Simulation summary

ZnAl2GeN4 [I-42m]
functional: self-consistent phonons (a learned potential corrected by r2SCAN, on DFT's structure as the potential relaxed it when warm)
lattice vibrational entropy at T = 600 K (SCPH, ML force field corrected to r2SCAN): 214.4 J/(mol K)
vibrational free energy F_vib at T = 600 K (SCPH, r²SCAN-corrected ML potential): 7.7 meV per atom
volume at 600 K from SCPH with an r2SCAN-corrected machine-learned potential: 10.99 Å³ per atom
degree of anharmonicity at 600 K (SCPH, machine-learned potential corrected to r2SCAN): 0.217